Simulation summary

We ran SevenNet-0 (machine-learned potential) on K2TaNbS6 (P4/mmm) and found that its volume of the unit cell (10 atoms) is 227.7 Å³.
When CaTa2Ni4 (I4/mmm) is calculated with r²SCAN, the unit-cell volume is 658.1 Å³ and the number of atoms in the cell is 42.
When Rb2TlI3 (Immm) is calculated with SOGGA, the conventional cell volume (Z = 2) is 545.0 Å³.
When GdAg2 (I4/mmm) is calculated with r²SCAN, the cell volume is 130.6 Å³ and the number of formula units Z is 2.
We ran r²SCAN on SrNiO2 (Pnma) and found that its volume of the conventional unit cell is 235.8 Å³ and its number of formula units Z is 4.
When BeGa2O4 (Pnma) is calculated with r2SCAN+U, the volume of the conventional unit cell (28 atoms) is 252.3 Å³.
When InAlAsSb (P3m1) is calculated with PBE+D3(BJ), the volume of the conventional unit cell is 115.8 Å³ and the number of formula units Z is 1.
When rhombohedral Sb is calculated with GGA-PBEsol, the volume of the conventional unit cell (hexagonal axes, 6 atoms) is 178.8 Å³.
When Li6Sn2SiF18 (P3) is calculated with SevenNet-l3i5+D3(BJ) (machine-learned potential), the volume of the conventional unit cell is 298.9 Å³ and the number of formula units Z is 1.
When wulfenite (PbMoO4) (I41/a) is calculated with PBE+D3 (remark: D3 may have made this false), the cell volume (24 atoms) is 362.9 Å³ and the volume per atom is 15.12 Å³.
We ran r²SCAN on MnFeCo (P-3m1) and found that its unit-cell volume (6 atoms) is 72.30 Å³.
When Ti8NbWN10 (Cmmm) is calculated with r²SCAN, the unit cell volume (40 atoms) is 389.1 Å³ and the volume per atom is 9.728 Å³.
We ran PET-OMat-S (machine-learned potential) on CuFeCoSn2 (Pmma) and found that its volume of the conventional unit cell (10 atoms) is 157.3 Å³.
We ran HSE06+D3 on HgGeSb2 (I-42d) and found that its cell volume V (16 atoms) is 478.6 Å³.
We ran MACE-MPA-0 (machine-learned potential) on Sc3AlGa2N6 (C2/m) and found that its unit cell volume is 257.2 Å³, its number of formula units Z is 2 and its volume per atom is 10.72 Å³.
When Na2CuP (Cmcm) is calculated with r²SCAN, the volume of the unit cell (Z = 4) is 310.2 Å³.
When InScO3 (P3m1) is calculated with GGA-PBEsol, the cell volume V is 58.56 Å³ and the number of atoms in the cell is 5.
When BiTeI (P3m1) is calculated with PET-OMAD-S+D3(BJ) (machine-learned potential), the cell volume is 102.7 Å³, the number of formula units Z is 1 and the volume per atom is 34.22 Å³.
We ran PBE+D3(BJ) on TaW2MoSe8 (Pmm2) and found that its unit cell volume (12 atoms) is 241.6 Å³.
When TmY2N3 (P-3m1) is calculated with r²SCAN, the unit-cell volume (6 atoms) is 85.98 Å³.
When FePtNi6 (P4/mmm) is calculated with GGA-PBEsol, the unit cell volume is 89.11 Å³, the number of formula units Z is 1 and the volume per atom is 11.14 Å³.
We ran r2SCAN+rVV10 on RePdP2 (P21/m) and found that its cell volume V is 117.4 Å³ and its number of atoms in the cell is 8.
When WMoOBr7 (P1) is calculated with r2SCAN+rVV10, the cell volume is 605.8 Å³ and the number of atoms in the cell is 20.
We ran r2SCAN-L on HfZr3C4 (Cmmm) and found that its cell volume V is 206.7 Å³ and its number of atoms in the cell is 16.